First-principles data

Compound & Symmetry & Theory & Remark & Result \\
\hline
RbInS2 & I-42d & PBEsol & - & volume of the conventional unit cell (Z = 4) 474.4 Å³ \\
Be$_{15}$PbSi$_{16}$As$_{32}$ & I$\bar{4}$ & r2SCAN & - & volume of the conventional unit cell (Z = 2) 2484 Å³ \\
Sr$_{2}$RhAg & P4/mmm & LDA & - & volume of the conventional unit cell (Z = 1) 95.90 Å³; volume per atom 23.98 Å³ \\
NaCl-type ScSb & - & r2SCAN & - & volume of the conventional unit cell 203.2 Å³; number of formula units Z 4 \\
Ti$_{6}$N$_{5}$ & C2/m & PBEsol & - & volume of the conventional unit cell (Z = 2) 222.6 Å³; volume per atom 10.12 Å³ \\
PdNi2 & P-3m1 & r2SCAN & - & volume of the conventional unit cell (Z = 2) 73.66 Å³; volume per atom 12.28 Å³ \\
MnFe$_{3}$N & P4/mmm & r2SCAN & - & volume of the conventional unit cell (5 atoms) 55.75 Å³ \\
SrRuO5 & P21/c & r2SCAN & - & volume of the conventional unit cell (56 atoms) 851.2 Å³ \\
Sc$_{3}$O & P6$_{3}$22 & r2SCAN & - & volume of the conventional unit cell (Z = 2) 142.2 Å³ \\
Sc$_{4}$RuCo & I422 & r2SCAN & - & volume of the conventional unit cell 230.0 Å³; number of atoms in the cell 12 \\
AgNi$_{3}$O$_{2}$F$_{6}$ & P$\bar{3}$m1 & r²SCAN+U & - & volume of the conventional unit cell (12 atoms) 149.6 Å³; volume per atom 12.47 Å³ \\
ZnCdTe$_{2}$ & P$\bar{4}$m2 & PBEsol & - & volume of the conventional unit cell 123.9 Å³; number of formula units Z 1 \\
MgTe$_{2}$O$_{5}$ & Pbcn & revPBE+D3 & - & volume of the conventional unit cell 465.3 Å³; number of atoms in the cell 32; volume per atom 14.54 Å³ \\
As$_{2}$AlB$_{3}$N$_{6}$ & P3m1 & GFN1-xTB (tight binding) & - & volume of the conventional unit cell (Z = 1) 128.7 Å³ \\
In$_{5}$P$_{4}$Sb & I$\bar{4}$m2 & GFN1-xTB (tight binding) & - & volume of the conventional unit cell 558.9 Å³; number of formula units Z 2; volume per atom 27.94 Å³ \\
Cu4Cd2Ge2SeSTe6 & Cm & MACE-MPA-0 (machine-learned potential) & - & volume of the conventional unit cell 889.4 Å³; number of atoms in the cell 32 \\
ZrTa$_{2}$WC$_{4}$ & Cmmm & PBE & - & volume of the conventional unit cell (Z = 2) 181.9 Å³; volume per atom 11.37 Å³ \\
PoBiBr & P3m1 & rev-vdW-DF2 & - & volume of the conventional unit cell (3 atoms) 107.3 Å³; volume per atom 35.78 Å³ \\
TiWIrAl$_{3}$ & Amm2 & GAM & - & volume of the conventional unit cell (Z = 2) 177.1 Å³ \\
CoNi$_{4}$Al$_{5}$ & P4/mmm & PBEsol & - & volume of the conventional unit cell 116.3 Å³; number of atoms in the cell 10 \\
ordered Cd$_{0.25}$Zn$_{0.75}$S & P$\bar{4}$3m & Stillinger-Weber (force field) & - & volume of the conventional unit cell (8 atoms) 168.6 Å³ \\
Pb2Sn2SeTe3 & C2/m & PBEsol & - & volume of the conventional unit cell 494.9 Å³; number of formula units Z 2; volume per atom 30.93 Å³ \\
ScBiO$_{3}$ & R32 & PBEsol & - & volume of the conventional unit cell (hexagonal axes, 30 atoms) 415.1 Å³ \\
Ti$_{2}$TaRu$_{3}$ & P$\bar{3}$m1 & PBEsol & - & volume of the conventional unit cell 87.54 Å³; number of formula units Z 1; volume per atom 14.59 Å³ \\
CsBrF$_{6}$ & R$\bar{3}$m & HSE06 & - & volume of the conventional unit cell (hexagonal axes) 477.2 Å³; number of atoms in the cell 24; volume per atom 19.88 Å³ \\
TlGeSbCl6 & P312 & vdW-DF2 & doubtful: it relaxed to a cell whose proportions differ from the given one's by over 8% & volume of the conventional unit cell (Z = 1) 289.4 Å³ \\
MnZn$_{3}$ & P$\bar{6}$m2 & PBEsol & not the ground state & volume of the conventional unit cell (4 atoms) 52.11 Å³; volume per atom 13.03 Å³ \\
WSSe & P$\bar{3}$m1 & MACE-MPA-0+D3(BJ) (machine-learned potential) & - & volume of the conventional unit cell 231.1 Å³; number of atoms in the cell 12; volume per atom 19.26 Å³ \\
trigonal Se & P3$_{2}$21 & PBE & doubtful: it relaxed to a cell whose proportions differ from the given one's by over 8% & volume of the conventional unit cell (3 atoms) 88.83 Å³; volume per atom 29.61 Å³ \\
V$_{3}$MoMn$_{4}$ & Pmmm & PET-OMat-S (machine-learned potential) & - & volume of the conventional unit cell (8 atoms) 98.02 Å³ \\
CoGa$_{2}$O$_{4}$ & Imma & rev-vdW-DF2 & - & volume of the conventional unit cell (Z = 4) 290.9 Å³; volume per atom 10.39 Å³ \\
Ba(BF4)2 & C2/m & r²SCAN+rVV10 & - & volume of the conventional unit cell 269.7 Å³; number of atoms in the cell 22 \\